formula & space group & theory & result \\
\hline
PbRhTeO6 & P-31c & DFT (r2SCAN) & electron effective mass mn* (density of states) 6.9 m0; effective density of states for electrons at T = 300 K 4.6e+20 per cm³; energy separation to the next conduction band of the same spin 0.02 eV; effective mass (holes) 2.6 m0; hole density-of-states effective mass 2.7 m0; valence-band effective DOS at 300 K 1.1e+20 per cm³ \\
monoclinic Sr2Mg2Bi3 & C2/m & r2SCAN+rVV10 & electron effective mass mn* (density of states) 0.30 m0; effective density of states for electrons at T = 300 K 4.1e+18 per cm³; energy separation to the next conduction band 0.68 eV; effective mass (holes) 0.37 m0; hole density-of-states effective mass 0.89 m0; valence-band effective DOS at 300 K 2.1e+19 per cm³ \\